Calculations on BaNd2ZnS5 (barium neodymium zinc sulfide) (space group I4/mcm) with r²SCAN yield a maximum polar-mode LO frequency ω_LO of 399 cm^-1.
With r²SCAN, we obtain for the (101) surface of EuRh2P2 (space group I4/mmm) (ending in P over Rh) a local magnetic moment of the topmost Eu atoms of 6.74 Bohr magnetons.
Calculations on RuLiCs2C6N6 (space group Fm-3m) with MS1 yield a density of states N(E) averaged over approximately E_F ± 0.4 eV of 0.275 states/eV per atom, a spin polarization around the Fermi energy of -79.14 % and a largest atomic spin magnetic moment of 0.697 Bohr magnetons.
With r2SCAN+rVV10 with HSE06 band edges, we obtain for cubic CdS(100) contacted by tetragonal MnAl(001) (remark: this method failed a lab check: a barrier's change between two metals on one substrate) an n-type barrier height of 0.70 eV and a p-type barrier height of 1.41 eV.
With r2SCAN with spin–orbit coupling, we obtain for holes in InAlO3 (space group P63/mmc) a thermoelectric power (TEP) at 600 K with doping of 1e+18 per cubic centimetre of 824 μV K⁻¹, a thermoelectric power (TEP) at 600 K with doping of 1e+19 per cubic centimetre of 626 μV K⁻¹, a thermoelectric power (TEP) at 600 K with doping of 1e+20 per cubic centimetre of 428 μV K⁻¹ and a thermoelectric power (TEP) at 600 K with doping of 1e+21 per cubic centimetre of 238 μV K⁻¹.
With HSE, we obtain for NaLaTi2O6 (space group R3) a calculated smallest valence-to-conduction band separation at the same k-point of 3.92 eV and a calculated band gap including spin-orbit coupling of 3.80 eV.
Calculations on conduction-band electrons in Ba4ZrO6 (barium zirconium oxide) (space group R-3c) with r2SCAN with spin–orbit coupling (remark: The electrons are so heavy that they may hop rather than move in bands, which the calculation assumes) yield a (S²σ/τ)_max at T = 300 K of 13 ×10¹⁰ W/(m K² s), a (S²σ/τ)_max at T = 600 K of 18 ×10¹⁰ W/(m K² s) and a (S²σ/τ)_max at T = 900 K of 21 ×10¹⁰ W/(m K² s).
With GGA-PBEsol, we obtain for CdSnTe2 (cadmium tin telluride) (space group R-3m) an atomic volume of 28.9 Å^3/atom.
With r²SCAN, we obtain for HfMoCr4 (space group F-43m) a Fermi-level density of states g(E_F) in the presence of SOC of 0.88 per eV per atom.
With r²SCAN, we obtain for La2Ti3O9 (lanthanum titanium oxide) (space group P-1) an O 2p orbital occupancy per atom of 4.8 and a VBM-referenced center of mass of the occupied O 2p partial DOS of -1.88 eV.
With r²SCAN, we obtain for Ni2AsTe (space group P-6m2) an interband ε_2 at 3 eV of 6.8 and an interband ε_2 at 5 eV of 8.4.
Calculations on K2NiF4-type ZrBa2S4 with r2SCAN+rVV10 yield a Ba 5p orbital occupancy per atom of 6.0, a VBM-referenced center of mass of the occupied Ba 5p partial DOS of -12.19 eV, a Zr 4d orbital occupancy per atom of 2.7, a S 3p orbital occupancy per atom of 5.1 and a VBM-referenced center of mass of the occupied S 3p partial DOS of -1.75 eV.
Calculations on AlIn2Li2Ge2As (space group Cmc21) with r²SCAN yield a G of 33 GPa and a Young's modulus of 82 GPa.
With r2SCAN with spin–orbit coupling, we obtain for intermetallic MoNiPt6 (space group C2/m) a magnetocrystalline anisotropy K of 1.18 MJ/m³, a magnetocrystalline energy of 0.87 meV per magnetic atom and a net spin magnetization of 0.15 T.
Calculations on chromium ferrite (space group P41) with r2SCAN+U yield a c-axis hole effective mass of 16 m_e.
Calculations on P-4m2 InGaSb2(100) [zincblende (110)] on Cmc21 Bi2SiO5(110) with r2SCAN+rVV10 with HSE06 band edges yield a VBM of the film relative to the substrate of 3.07 eV.